{"formula": "Pt4Te", "sg": "P-421c", "xc": "GGA-PBEsol", "volume of the unit cell (Z = 2) [Å³]": 170.4, "volume per atom [Å³]": 17.04}
{"formula": "PtCo2NiAl4", "sg": "P4/mmm", "xc": "GGA-PBE", "volume of the unit cell [Å³]": 99.99, "number of formula units Z": 1}
{"formula": "CuAl3As2Se2", "sg": "P-4m2", "xc": "r2SCAN+D3(BJ)-ATM", "volume of the unit cell (8 atoms) [Å³]": 175.9}
{"formula": "TaNbC", "sg": "P3m1", "xc": "PET-OMAD-S (machine-learned potential)", "volume of the unit cell (15 atoms) [Å³]": 205.7, "volume per atom [Å³]": 13.71}
{"formula": "TiGe2SiO8", "sg": "Pmmn", "xc": "rigid-ion Morse (force field)", "volume of the unit cell (24 atoms) [Å³]": 225.4}
{"formula": "KNaCuAs", "sg": "Ama2", "xc": "PET-OMat-S (machine-learned potential)", "volume of the unit cell [Å³]": 402.3, "number of atoms in the cell": 16, "volume per atom [Å³]": 25.14}
{"formula": "Zn3STe2", "sg": "P3m1", "xc": "Stillinger-Weber (force field)", "volume of the unit cell (Z = 1) [Å³]": 152.9, "volume per atom [Å³]": 25.49}
{"formula": "GaAl7Sb8", "sg": "Pmm2", "xc": "SevenNet-l3i5 (machine-learned potential)", "volume of the unit cell (16 atoms) [Å³]": 483.6}
{"formula": "ZrSn3S7Se", "sg": "P3m1", "xc": "vdW-DF3-opt1", "volume of the unit cell (12 atoms) [Å³]": 274.3}
{"formula": "BN", "sg": "F-43m", "xc": "LAK", "volume of the unit cell [Å³]": 47.68, "number of atoms in the cell": 8}
{"formula": "Ca2Pt7AlSi3", "sg": "I-4m2", "xc": "r²SCAN", "volume of the unit cell [Å³]": 443.8, "number of formula units Z": 2, "volume per atom [Å³]": 17.07}
{"formula": "La2PS", "sg": "Pmmn", "xc": "r2SCAN+rVV10", "volume of the unit cell (Z = 2) [Å³]": 211.7}
{"formula": "NpSe", "sg": "Fm-3m", "xc": "DFT-LDA", "volume of the unit cell (8 atoms) [Å³]": 178.6}
{"formula": "Si", "xc": "optB86b-vdW", "volume of the unit cell [Å³]": 162.4, "number of atoms in the cell": 8}
{"formula": "K2LaIO6", "sg": "P63/mmc", "xc": "r²SCAN", "volume of the unit cell (20 atoms) [Å³]": 309.4}
{"formula": "Na4MnGe2Se6", "sg": "C2", "xc": "r²SCAN", "volume of the unit cell (26 atoms) [Å³]": 628.7}
{"formula": "HfTiGa4", "sg": "I-4m2", "xc": "r²SCAN", "volume of the unit cell (24 atoms) [Å³]": 391.2}
{"formula": "Ba3YPt2O9", "sg": "P-3m1", "xc": "r²SCAN", "volume of the unit cell (Z = 1) [Å³]": 212.6}
{"formula": "NbWIrCu", "sg": "Pmm2", "xc": "PET-OMat-S (machine-learned potential)", "volume of the unit cell [Å³]": 60.69, "number of atoms in the cell": 4, "volume per atom [Å³]": 15.17}
{"formula": "RbSe4I", "sg": "F-43m", "xc": "RPBE", "volume of the unit cell [Å³]": 1307, "number of formula units Z": 4}
{"formula": "InMgSb", "sg": "R3m", "xc": "GGA-PBEsol", "volume of the unit cell (hexagonal axes, Z = 6) [Å³]": 484.3}
{"formula": "K2ReBr2Cl4", "sg": "C2/m", "xc": "r2SCAN+rVV10", "volume of the unit cell [Å³]": 491.8, "number of formula units Z": 2}
{"formula": "Ba2RuH6", "sg": "Fm-3m", "xc": "optB88-vdW", "volume of the unit cell [Å³]": 516.4, "number of formula units Z": 4, "volume per atom [Å³]": 14.34}
{"formula": "Ni2PtSi", "sg": "I4/mcm", "xc": "r²SCAN", "volume of the unit cell [Å³]": 191.2, "number of atoms in the cell": 16}
{"formula": "ZrTaSTe3", "sg": "P3m1", "xc": "optB88-vdW", "volume of the unit cell (Z = 1) [Å³]": 161.6}
{"formula": "ScNbO4", "sg": "Cmmm", "xc": "DFT-LDA", "volume of the unit cell (12 atoms) [Å³]": 138.2}
{"formula": "WMo", "sg": "Cmmm", "xc": "GGA-PBE", "volume of the unit cell [Å³]": 191.7, "number of formula units Z": 6, "volume per atom [Å³]": 15.98}
{"formula": "BeMg2Te2Se", "sg": "Cm", "xc": "PET-MAD-S 1.6 (machine-learned potential)", "volume of the unit cell (Z = 4) [Å³]": 661.2}
{"formula": "KNaI2", "sg": "P4/mmm", "xc": "PET-OMAD-S (machine-learned potential)", "volume of the unit cell [Å³]": 153.5, "number of formula units Z": 1, "volume per atom [Å³]": 38.37}
{"formula": "W2MoPd", "sg": "P4/mmm", "xc": "HSE", "volume of the unit cell (4 atoms) [Å³]": 61.77, "volume per atom [Å³]": 15.44}
{"formula": "BaAg2SiSe3S", "sg": "Cm", "xc": "r²SCAN", "volume of the unit cell (Z = 2) [Å³]": 407.8}
{"formula": "HfWRu", "sg": "P3m1", "xc": "r²SCAN", "volume of the unit cell [Å³]": 198.1, "number of atoms in the cell": 12}